Within SevenNet-0 (machine-learned potential), CdPb3TeSSe2 (space group Amm2) (remark: without LO-TO splitting) is found to have a top optical phonon of 136 cm-1. Within DFT (r2SCAN), Sr2PtTiO6 (space group I4/m) (remark: has imaginary modes; without LO-TO splitting) is found to have a top optical phonon of 806 cm-1. Within r2SCAN+rVV10, GeS2 (space group Ibam) (remark: without LO-TO splitting) is found to have a top optical phonon of 455 cm-1. Within DFT (PBEsol), trigonal CSi2Sn5 (space group P3m1) (at 2 GPa) (remark: without LO-TO splitting) is found to have a top optical phonon of 695 cm-1. Within SevenNet-l3i5 (machine-learned potential), tetragonal Li4S4Ti (space group I-42m) (remark: without LO-TO splitting) is found to have a top optical phonon of 486 cm-1. Within MACE-MPA-0 (machine-learned potential), VAlO3 (space group P63/mmc) (remark: without LO-TO splitting) is found to have a top optical phonon of 575 cm-1. rhombohedral AlIn3Mg2O8 (space group R-3m) was studied in DFT (PBEsol) (remark: without LO-TO splitting), where its top optical phonon equals 620 cm-1. monoclinic CoCrO6Y2 (space group P21/c) was studied in r2SCAN+U (remark: without LO-TO splitting), where its top optical phonon equals 663 cm-1.